DFT results

Q: What does PBE+U give for InCoKF₆ (space group Imma)?
A: The unit cell volume (Z = 4) is 645.5 Å³.